Simulation summary

Crystal, Symmetry, System, Theory, Result
rock-salt PbTe, No. 225, Li_Pb center, HSE06, (0/1-) CTL above the VBM 0.00 eV; (0/1-) CTL below the CBM 1.15 eV
Ce2NiF10·8H2O, No. 14, -, r2SCAN+U+rVV10, atomic volume 9 Å3/atom
CaMn2Sb2, P-3m1, -, r2SCAN+rVV10 and HSE06, wavenumber of the most intense infrared band 188 cm^-1; absolute infrared intensity of the most intense band 467 km/mol; total intensity of the IR-active modes 980 km/mol; maximum polar LO phonon wavenumber 225 cm^-1
Y2MgCu2, No. 65, -, r²SCAN, K0 59 GPa
Sr2V2O4(SeO3)3, P21/c, -, r²SCAN, distance to the convex hull 0.0 meV per atom; cohesion energy 4.90 eV atom⁻¹; ρ 3.97 g/cm³
Ni7AlSn2As2, No. 139, -, r²SCAN, avg. Bader vol. (Ni) 13.3 Å^3; avg. Bader vol. (Al) 5.1 Å^3; avg. Bader vol. (Sn) 20.9 Å^3; avg. Bader vol. (As) 20.4 Å^3
TlScGeCl6, No. 149, -, r2SCAN+rVV10, density-of-states mass of conduction electrons 16 m_0; electron effective density of states (Nc) at 300 K 1.6e+21 cm⁻³; energy distance from the lowest conduction band to the next 0.00 eV; hole effective mass mh* 2.7 m_0; hole DOS effective mass 2.4 m_0; Nv at 300 K 9.6e+19 cm⁻³
MgInGaSn, F-43m, -, r²SCAN, interband part of Im ε(ω) at a photon energy of 0.5 eV 95; interband part of Im ε(ω) at a photon energy of 0.75 eV 333; interband part of Im ε(ω) at a photon energy of 1 eV 144; interband part of Im ε(ω) at a photon energy of 1.25 eV 76; interband part of Im ε(ω) at a photon energy of 1.5 eV 43; interband part of Im ε(ω) at a photon energy of 2 eV 17
PdZrSe2, No. 14, -, r2SCAN+rVV10, hole DOS effective mass 1.0 m_0; Nv at 300 K 2.6e+19 cm⁻³; E(VB) − E(VB−1) 0.15 eV
KTlAu2I4, No. 23, -, HSE06, unit-cell parameter a 8.557 angstrom; lattice parameter b 8.637 angstrom; length of lattice vector c 9.057 angstrom; ρ 5.682 g/cm³; average distance from each atom to its closest neighbor 2.828 angstrom; shortest Tl–X distance (X in the first shell) 3.555 angstrom
Nb2Ni9Zn, No. 123, -, r²SCAN, reflectance at a wavelength of 450 nm 64 %; reflectance at a wavelength of 550 nm 64 %; reflectance at a wavelength of 633 nm 64 %; reflectance at a wavelength of 650 nm 63 %
Sc6IrAl3, No. 11, -, r²SCAN, minimum scandium–iridium bond distance d_min 2.69 angstrom; minimum scandium–aluminum bond distance d_min 2.83 angstrom